At the r2SCAN level, CoIr3 [#139] shows a fractional change in magnetic moment per fractional change in volume of 0.70 and a bulk modulus of 320 GPa. At the r2SCAN level, Hf2VCr3 [R-3m] shows a fractional change in magnetic moment per fractional change in volume of 9.45. At the r2SCAN level, ScTi4Co5 [#123] shows a fractional change in magnetic moment per fractional change in volume of 1.89 and a bulk modulus of 147 GPa. According to r2SCAN, Ti3NbZn4 [#47] has a fractional change in magnetic moment per fractional change in volume of 6.15 and a bulk modulus of 131 GPa. At the r2SCAN level, Er2Mn12P7 [#174] (remark: 4f moments left out) shows a fractional change in magnetic moment per fractional change in volume of 1.36 and a bulk modulus of 88.8 GPa. At the r2SCAN level, CrTi3S6 [P-31c] shows a fractional change in magnetic moment per fractional change in volume of 1.10 and a bulk modulus of 63.0 GPa. According to r2SCAN, Sc2WMn3 [C2/m] has a fractional change in magnetic moment per fractional change in volume of 1.74 and a bulk modulus of 79.3 GPa. At the r2SCAN level, Ba3Zn2Ga4 [P-6m2] shows a fractional change in magnetic moment per fractional change in volume of 0.06 and a bulk modulus of 38.4 GPa. At the r2SCAN level, MnPd6Cu5 [Cmmm] shows a fractional change in magnetic moment per fractional change in volume of 0.25 and a bulk modulus of 167 GPa. According to r2SCAN, Nb2Mn3Rh [#194] has a fractional change in magnetic moment per fractional change in volume of 1.38 and a bulk modulus of 149 GPa. At the r2SCAN level, CeRu2P2 [#139] shows a fractional change in magnetic moment per fractional change in volume of 3.01 and a bulk modulus of 127 GPa. According to r2SCAN, ScTi2Mo [#123] has a fractional change in magnetic moment per fractional change in volume of 0.64. At the r2SCAN level, Ti2NbAuN [#123] shows a fractional change in magnetic moment per fractional change in volume of 2.08 and a bulk modulus of 202 GPa. According to r2SCAN, V2AlB6 [#191] has a fractional change in magnetic moment per fractional change in volume of 3.62 and a bulk modulus of 230 GPa. At the r2SCAN level, Er3Pt [#62] (remark: 4f moments left out) shows a fractional change in magnetic moment per fractional change in volume of 1.96 and a bulk modulus of 60.9 GPa. According to r2SCAN, Ti5Mn4Co [#123] has a fractional change in magnetic moment per fractional change in volume of 4.71 and a bulk modulus of 119 GPa.